Calculated properties

At the r²SCAN+rVV10 level, GaRhO3 (Cmc21) shows a bulk-to-shear modulus ratio of 1.73, a compressional wave velocity of 5.45 km s⁻¹, a shear sound velocity of 3.11 km s⁻¹, an average elastic wave velocity v_m of 3.46 km s⁻¹, a Debye temperature of 468 K and a minimal lattice thermal conductivity (k_min) of 1.3 W m⁻¹ K⁻¹.
At the r²SCAN level, EuAu2(SO4)4 (C2/m) shows a net spin moment of 0.30 μ_B/atom.
At the r²SCAN+rVV10 level, C5H2Cl3N (P21/c) shows a distance to the convex hull of 213 meV per atom, an atomization energy per atom of 4.80 eV atom⁻¹ and a crystallographic density D_x of 1.92 g/cc.
At the r²SCAN level, PtSn2 deposited on 4H-SiC(000-1) shows a γ_int of 1.51 J m-2.
At the r²SCAN level, Ni3SnS4 (C2) (remark: has imaginary modes; without LO-TO splitting) shows a highest optical phonon frequency at Γ of 330 cm-1.
According to r²SCAN, Sr2MgAu4In3 (C222) has a cell length a of 6.612 Å, a lattice parameter b of 6.649 Å and a cell length c of 11.29 Å.
According to r²SCAN, Sr2LuIrO6 (P21/c) has a phonon contribution to the Helmholtz free energy (T = 50 K) of 54 meV per atom, a phonon contribution to the Helmholtz free energy (T = 100 K) of 52 meV per atom, a phonon contribution to the Helmholtz free energy (T = 200 K) of 39 meV per atom, a phonon contribution to the Helmholtz free energy (T = 298 K) of 18 meV per atom, a phonon contribution to the Helmholtz free energy (T = 600 K) of -84 meV per atom and a phonon contribution to the Helmholtz free energy (T = 1000 K) of -277 meV per atom.
According to GW (G0W0@r²SCAN), AgMoF6 (P-1) has an energy separation between the spin-up and spin-down valence band maxima of 1.29 eV, a CBM splitting between the two spin channels of 0.42 eV, a VBM quasiparticle weight Z of 0.70 and a Z(CBM) of 0.69.
According to r²SCAN, VWMo (Cm) has a nearest-neighbour V–Mo distance of 2.66 Å, a nearest-neighbour V–W distance of 2.66 Å and a nearest-neighbour W–Mo distance of 2.66 Å.
According to r²SCAN+rVV10 shifted to the HSE06 gap, Ca2AgScTe4 (P2/m) has a theoretical offset of the absorption onset above the band gap of 0.47 eV, a photon energy at which the direct absorption coefficient reaches 10 μm⁻¹ of 2.11 eV, a coefficient of direct absorption for 589 nm light of 9.7 per μm and an ideal solar conversion efficiency of a 0.5 micron thick PV cell without phonon-assisted absorption of 13.6 %.
According to r²SCAN+rVV10, Ge2AsTe4 (C2/m) has a stiffness matrix element C44 of 22.0 GPa, a stiffness matrix element C55 of 26.9 GPa, a stiffness matrix element C66 of 19.9 GPa, a stiffness matrix element C15 of 2.5 GPa, a stiffness matrix element C25 of -0.8 GPa and a stiffness matrix element C35 of 9.8 GPa.
According to r²SCAN, LaCo2BP (I4mm) has a cell volume per atom of 14.5 A^3/atom.
At the r²SCAN+U+rVV10 level, Na2AgMnBr6 (P1) shows an on-site magnetic moment m_Ag of -0.20 μB and an on-site magnetic moment m_Mn of 4.33 μB.
According to r²SCAN+rVV10, Sm2O2S(0001) [P-3m1] with a Ti3Al(0001) [P63/mmc] overlayer (remark: this method failed a lab check: work of separation) has a W_sep of 2.04 J m-2.
According to r²SCAN+rVV10, MgAuBi (F-43m) has a rigidity modulus of 22.8 GPa, a tensile modulus of 61.9 GPa, a Poisson ratio of 0.36, a crystallographic density D_x of 9.87 g/cc, a B of 73.4 GPa and an elastic anisotropy (universal index) of 0.25.
At the DD-RSH-CAM level, an O interstitial in R-niobia (remark: further charges may be stable) shows a charge-state transition level (3+/4+) referenced to the VBM of 0.51 eV, a charge-state transition level (3+/4+) under the CBM of 4.52 eV, a charge-state transition level (0/3+) referenced to the VBM of 1.91 eV, a charge-state transition level (0/3+) under the CBM of 3.12 eV, a charge-state transition level (2-/0) referenced to the VBM of 3.08 eV and a charge-state transition level (2-/0) under the CBM of 1.95 eV.
At the r²SCAN level, Hf4InC2Bi (P-6m2) shows a reflectivity at 450 nm of 47 %, a reflectivity at 550 nm of 52 %, a reflectivity at 633 nm of 52 % and a reflectivity at 650 nm of 53 %.
According to PET-OMAD-S (machine-learned potential), Mg5Ti3 (I4/mmm) has a bulk modulus K of 60 GPa.
At the r²SCAN level, LuSnSbO6 (P312) shows a distance to the convex hull of 31 meV per atom, an atomization energy per atom of 5.35 eV atom⁻¹, a crystallographic density D_x of 7.42 g/cc and a formation energy E_f calculated with spin–orbit coupling (SOC) of -2.317 eV atom⁻¹.
According to r²SCAN+rVV10, Rb3Tl2InI6 (C2/m) has a distance to the convex hull of 27 meV per atom, an atomization energy per atom of 2.70 eV atom⁻¹, a crystallographic density D_x of 4.71 g/cc and a formation energy E_f calculated with spin–orbit coupling (SOC) of -1.117 eV atom⁻¹.
According to r²SCAN, Ti4RhPd (Cmmm) has a ΔH_f of -0.55 eV atom⁻¹.
At the r²SCAN+rVV10 level, a WSTe/WSSe van der Waals heterostructure shows an E_b of 18.25 meV Å⁻², an interlayer separation of 3.796 Å and an interface dipole Δ of -0.056 eV.
At the HSE06 level, the ZnSnSb2(110) [I-42d]/AgAlTe2(110) [I-42d] interface, coincidence cell 3 (remark: this method missed its lab check) shows a valence band offset (ZnSnSb2 relative to AgAlTe2) of 0.85 eV and a conduction band offset (ZnSnSb2 relative to AgAlTe2) of -0.75 eV.
According to r²SCAN, Ca3AuSn3Ge2 (P-62m) has a theoretical SOC-corrected band gap of 0.00 eV.